Calculated properties

DFT (r2SCAN) predicts that NbMoRuNi [P1̄] has a conventional cell volume (Z = 1) of 57.00 Å³ and a volume per atom of 14.25 Å³.
DFT (r2SCAN) gives ordered Sn₀.₂₅Si₁.₂₅Ge₀.₅C [P3m1] a conventional cell volume (12 atoms) of 172.6 Å³.
DFT-PBEsol gives Ag2PdCd [P4/mmm] a unit cell volume of 66.28 Å³, a number of formula units Z of 1 and a volume per atom of 16.57 Å³.
rev-vdW-DF2 predicts that Mo₃VS₇Te [Pm] has a conventional cell volume (Z = 1) of 222.3 Å³ and a volume per atom of 18.53 Å³.
RPBE+D3 gives AlBNP [P6̄m2] a conventional cell volume (Z = 1) of 58.07 Å³ and a volume per atom of 14.52 Å³.
SevenNet-0 (machine-learned potential) gives Sr₂F₃Cl [R3m] a unit-cell volume (hexagonal axes, 18 atoms) of 371.2 Å³.
DFT (r2SCAN) gives Cu3Be [P4/mmm] a unit cell volume (Z = 1) of 41.96 Å³ and a volume per atom of 10.49 Å³.
MACE-MPA-0 (machine-learned potential) predicts that B₄AlP₄As [Imm2] has a cell volume V of 270.1 Å³ and a number of atoms in the cell of 20.
PET-OMAD-S (machine-learned potential) predicts that InAl₂PAs₂ [Immm] has a unit cell volume of 224.8 Å³, a number of atoms in the cell of 12 and a volume per atom of 18.73 Å³.
DFT-PBEsol predicts that BaCdTiSe₄ [P2₁/m] has a unit cell volume of 385.6 Å³, a number of atoms in the cell of 14 and a volume per atom of 27.54 Å³.
DFT (r2SCAN) predicts that Pd₅Pt [P6̄2m] has a cell volume V (6 atoms) of 90.22 Å³.
rigid-ion Morse (force field) predicts that alpha-ferric oxide has a unit-cell volume (hexagonal axes, Z = 6) of 285.2 Å³.
PET-OMat-S (machine-learned potential) gives K2AuScCl6 [Fm-3m] a unit cell volume (40 atoms) of 1136 Å³ and a volume per atom of 28.41 Å³.
DFT (r2SCAN) gives ScPtCu₂ [I4/mmm] a unit cell volume (Z = 2) of 115.3 Å³.
r2SCAN+D3(BJ) gives Al₆As₅Sb [P3m1] a conventional cell volume of 283.0 Å³, a number of formula units Z of 1 and a volume per atom of 23.59 Å³.
MS2 predicts that LiGaSe₂ (lithium gallium selenide) [Pna2₁] has a unit cell volume (Z = 4) of 372.3 Å³.
r2SCAN+U gives KCo₂F₆ [P4₂/mmc] a conventional cell volume of 247.1 Å³ and a number of atoms in the cell of 18.
hybrid DFT (HSE06) predicts that Ca₆ZrO₈ [Fm3̄m] has a cell volume of 870.6 Å³ and a number of atoms in the cell of 60.
DFT (r2SCAN) gives Cu₂ScGaS₄ [I4̄] a volume of the conventional unit cell (16 atoms) of 315.5 Å³.
DFT-PBEsol gives La₂Ag₄CaCd [P4/mmm] a unit cell volume of 189.9 Å³, a number of formula units Z of 1 and a volume per atom of 23.74 Å³.
DFT (LDA) predicts that In2BiSb [P-4m2] has a volume of the conventional unit cell of 142.3 Å³, a number of atoms in the cell of 4 and a volume per atom of 35.58 Å³.
DFT-PBEsol predicts that ordered Sn₀.₅Ge₀.₂₅Si₀.₂₅ [I2₁2₁2₁] has a unit cell volume of 440.1 Å³, a number of atoms in the cell of 16 and a volume per atom of 27.50 Å³.
DFT (r2SCAN) predicts that La₅Ru₁₉P₁₂ [P6̄2m] has a unit cell volume of 555.8 Å³ and a number of atoms in the cell of 36.
revTPSS gives TiRu₃Ge₂ [P3̄m1] a cell volume (6 atoms) of 81.48 Å³.
r2SCAN+rVV10 gives C₄H₂₀I₈N₂O₄Sb₂ [P2₁/c] a unit-cell volume of 1294 Å³ and a number of atoms in the cell of 80.
DFT (r2SCAN) gives K₃Rh₅Te₁₀ [Cm] a cell volume of 1112 Å³, a number of atoms in the cell of 36 and a volume per atom of 30.90 Å³.
r2SCAN+rVV10 gives CuBe₂GaSe₄ [I4̄2m] a unit cell volume (Z = 2) of 307.4 Å³.
MACE-MPA-0+D3(BJ) (machine-learned potential) predicts that Li₃NbS₂Se₂ [Cmm2] has a volume of the conventional unit cell (16 atoms) of 437.4 Å³.
DFT-PBEsol predicts that Ta₂O₅ (tantalum pentoxide) [Pbam] has a unit cell volume (Z = 2) of 243.6 Å³.
r2SCAN+rVV10 gives double perovskite Ba2NiMoO6 [Fm-3m] a conventional cell volume (40 atoms) of 516.1 Å³ and a volume per atom of 12.90 Å³.
r2SCAN+rVV10 predicts that KZr₃F₁₃ [R3̄m] has a conventional cell volume (hexagonal axes, 102 atoms) of 1401 Å³.
PET-OMat-S (machine-learned potential) predicts that CsNa₂LaCl₆ [R3] has a cell volume (hexagonal axes) of 972.2 Å³, a number of atoms in the cell of 30 and a volume per atom of 32.41 Å³.